First-principles data

With r2SCAN+U, we obtain for Sc$_{3}$MoO$_{6}$ (R$\bar{3}$) a volume of the conventional unit cell (hexagonal axes, Z = 6) of 723.6 Å³. With r²SCAN, we obtain for NiPd$_{3}$Pt$_{4}$Sn$_{4}$ (Cm) a volume of the conventional unit cell of 412.5 Å³ and a number of atoms in the cell of 24. With GGA-PBEsol, we obtain for BaLaZn$_{3}$In (P3m1) a volume of the conventional unit cell (Z = 1) of 155.3 Å³ and a volume per atom of 25.88 Å³. With r²SCAN, we obtain for WFe5Al4 (P4/mmm) a volume of the conventional unit cell of 128.0 Å³ and a number of formula units Z of 1. With r²SCAN, we obtain for Cs$_{2}$BaCu$_{2}$F$_{7}$ (I4/mmm) a volume of the conventional unit cell of 410.2 Å³ and a number of atoms in the cell of 24. Calculations on AgIn (Pm$\bar{3}$m) with SCAN yield a volume of the conventional unit cell (2 atoms) of 40.92 Å³. Calculations on Zn$_{3}$PCl$_{3}$ (Pm) with r2SCAN+rVV10 yield a volume of the conventional unit cell (Z = 1) of 164.5 Å³. Calculations on Ca$_{2}$OCl$_{2}$ (C2/c) with r²SCAN yield a volume of the conventional unit cell of 435.0 Å³, a number of atoms in the cell of 20 and a volume per atom of 21.75 Å³. Calculations on polar orthorhombic hafnium(IV) oxide (Pca2$_{1}$) with GGA-PBEsol yield a volume of the conventional unit cell (Z = 4) of 132.2 Å³. Calculations on Ba$_{6}$Sr$_{2}$MgCa$_{3}$ (Imm2) with GGA-PBEsol yield a volume of the conventional unit cell of 1160 Å³ and a number of atoms in the cell of 24. With SevenNet-0 (machine-learned potential), we obtain for CdIn$_{2}$HfO$_{6}$ (P$\bar{6}$m2) a volume of the conventional unit cell of 140.9 Å³ and a number of formula units Z of 1. With BLYP, we obtain for ScAuSn (P-62m) a volume of the conventional unit cell (Z = 3) of 207.3 Å³. With MACE-MPA-0 (machine-learned potential), we obtain for Sr$_{2}$VSnS$_{6}$ (P$\bar{3}$m1) a volume of the conventional unit cell (Z = 1) of 245.3 Å³. With r2SCAN+rVV10, we obtain for zirconium nitride iodide (R$\bar{3}$m) a volume of the conventional unit cell (hexagonal axes, Z = 6) of 378.9 Å³. With r2SCAN+rVV10, we obtain for ZrAu$_{4}$ (I4/m) a volume of the conventional unit cell of 177.7 Å³, a number of atoms in the cell of 10 and a volume per atom of 17.77 Å³. Calculations on Sc6Ni14PtSi7 (R3m) with r²SCAN yield a volume of the conventional unit cell (hexagonal axes, Z = 3) of 1114 Å³.